r²SCAN run on BaPd5Ga2 in No. 71 finished: Re(ε) at 633 nm = -1.6, ε_2 at 633 nm = 24
r²SCAN run on SrPt2AlGe in P4/nmm finished: Re(ε) at 633 nm = -9.4, ε_2 at 633 nm = 8.9
r²SCAN run on Mg2RhSi2 in C2/m finished: Re(ε) at 633 nm = 0.20, ε_2 at 633 nm = 16
r²SCAN run on Rh2Cd5 in No. 55 finished: Re(ε) at 633 nm = -0.57, ε_2 at 633 nm = 13
r²SCAN run on Ir4Ga8B in No. 142 finished: Re(ε) at 633 nm = 20, ε_2 at 633 nm = 16
r²SCAN run on Hf2Zn3In in No. 69 finished: Re(ε) at 633 nm = 2.9, ε_2 at 633 nm = 18
r²SCAN run on ErCo2Ge2 in I4/mmm finished: Re(ε) at 633 nm = 1.7, ε_2 at 633 nm = 14
r²SCAN run on Sc4Ag3In in R-3m finished: Re(ε) at 633 nm = 1.1, ε_2 at 633 nm = 11
r²SCAN run on SrPd3Sn2 in P6/mmm finished: Re(ε) at 633 nm = -4.8, ε_2 at 633 nm = 13
r²SCAN run on Ni2AlSi in No. 123 finished: Re(ε) at 633 nm = 1.2, ε_2 at 633 nm = 19
r2SCAN+rVV10 run on BaAg2SbAs in No. 129 finished: Re(ε) at 633 nm = 4.3, ε_2 at 633 nm = 4.7
r2SCAN+rVV10 run on La4RuBi2 in No. 139 finished: Re(ε) at 633 nm = 8.1, ε_2 at 633 nm = 12
r²SCAN run on La3Rh2In3Ge in P-62m finished: Re(ε) at 633 nm = 6.9, ε_2 at 633 nm = 26
r²SCAN run on Na2Ba3Pd in Cmmm finished: Re(ε) at 633 nm = -6.8, ε_2 at 633 nm = 6.1
r²SCAN run on CaAu5In2 in No. 71 finished: Re(ε) at 633 nm = -17, ε_2 at 633 nm = 16
r2SCAN+rVV10 run on Y4Bi3Te in No. 139 finished: Re(ε) at 633 nm = 11, ε_2 at 633 nm = 9.6
r²SCAN run on Cu2Si in No. 71 finished: Re(ε) at 633 nm = -11, ε_2 at 633 nm = 14
r²SCAN run on Sc6InAl5 in No. 71 finished: Re(ε) at 633 nm = -2.9, ε_2 at 633 nm = 29
r²SCAN run on Fe4NiGe2 in No. 166 finished: Re(ε) at 633 nm = -1.7, ε_2 at 633 nm = 17
r²SCAN run on Ca3Mg2Ga in No. 65 finished: Re(ε) at 633 nm = -6.8, ε_2 at 633 nm = 12
r²SCAN run on ScFeAl in No. 74 finished: Re(ε) at 633 nm = -2.6, ε_2 at 633 nm = 17
r²SCAN run on Mg3Zn4Ga4 in No. 71 finished: Re(ε) at 633 nm = 5.7, ε_2 at 633 nm = 54
r²SCAN run on LaPdZn6 in P4/mmm finished: Re(ε) at 633 nm = -15, ε_2 at 633 nm = 17
r²SCAN run on W8Cr in I4/mmm finished: Re(ε) at 633 nm = 1.6, ε_2 at 633 nm = 28